DFT results

According to r2SCAN, the Fe-Ir compound FeIr₂ (Immm, no. 71) has an atomic volume of 13.6 Å³/atom.